DFT results

InGaAl4N6 (space group Cm) by PET-OMat-S (machine-learned potential) => unit cell volume 279.0 Å³, number of atoms in the cell 24, volume per atom 11.62 Å³
cubic Na₃Sb (space group Fm3̄m) by HSE06 => unit cell volume (Z = 4) 419.1 Å³, volume per atom 26.20 Å³
Ca2YTaF12 (space group C222) by PBEsol => cell volume 414.9 Å³, number of formula units Z 2, volume per atom 12.97 Å³
AgIF6 (space group Fm-3m) by r²SCAN => volume of the conventional unit cell 682.9 Å³, number of atoms in the cell 32, volume per atom 21.34 Å³
rhombohedral Au₄SbSn (space group R3) by PET-MAD-S 1.6 (machine-learned potential) => volume of the unit cell (hexagonal axes, Z = 3) 370.6 Å³
Cs2Cd2SnTe4 (space group C2/m) by LDA => cell volume V 644.6 Å³, number of atoms in the cell 18, volume per atom 35.81 Å³
trigonal CaCu₂Ge₂Sc (space group P3̄m1) by LDA => volume of the unit cell 103.2 Å³, number of formula units Z 1, volume per atom 17.20 Å³
trigonal ordered W₀.₅Mo₀.₅N (space group P3m1) by r²SCAN => unit cell volume 47.02 Å³, number of atoms in the cell 4
TlAgZn14S16 (space group Cm) by r2SCANh => volume of the conventional unit cell 1297 Å³, number of atoms in the cell 64, volume per atom 20.26 Å³
orthorhombic Al₂PdSc (space group Cmcm) by r²SCAN => cell volume (16 atoms) 276.0 Å³
monoclinic Li₆O₄ (space group C2/m) by r²SCAN => volume of the unit cell (40 atoms) 332.4 Å³
VOF2 (space group C2/c) by PBEsol => volume of the conventional unit cell (Z = 4) 192.2 Å³
YCu4Zn2 (space group I4/mmm) by HSE06 => cell volume V 210.3 Å³, number of atoms in the cell 14
trigonal MoSe₉W₂ (space group P3̄m1) by AM05 => unit cell volume 358.3 Å³, number of atoms in the cell 12
tetragonal Ag₂Au₄La (space group I4/mmm) by LDA => volume of the conventional unit cell 265.6 Å³, number of atoms in the cell 14, volume per atom 18.97 Å³
In2GaAl3P2N4 (space group P1) by PET-OMat-S+D3(BJ) (machine-learned potential) => cell volume 177.3 Å³, number of atoms in the cell 12
cubic AgAlSc₂ (space group Fm3̄m) by PBE => cell volume V (16 atoms) 323.4 Å³
tetragonal ordered Sr₀.₅Ca₁.₅Li (space group P4mm) by r2SCAN+SOC => volume of the conventional unit cell (6 atoms) 228.1 Å³
orthorhombic CoGeW (space group Pnma) by r²SCAN => cell volume (12 atoms) 158.6 Å³, volume per atom 13.21 Å³
orthorhombic Au₃Sn (space group Pmmn) by r²SCAN => conventional cell volume (Z = 2) 152.7 Å³
alpha-CdO₆P₂ by r2SCAN+rVV10 => unit cell volume (Z = 8) 911.5 Å³
tetragonal AgBa₂Hg₄Sb₃ (space group P4̄m2) by PBEsol => cell volume V (10 atoms) 289.0 Å³, volume per atom 28.90 Å³
tetragonal CoCuNiPtRu₄ (space group I4mm) by r²SCAN (remark: doubtful) => conventional cell volume (Z = 4) 413.8 Å³, volume per atom 12.93 Å³
tetragonal MnSi₂ (space group I4/mcm) by r2SCAN+rVV10 => conventional cell volume (12 atoms) 146.5 Å³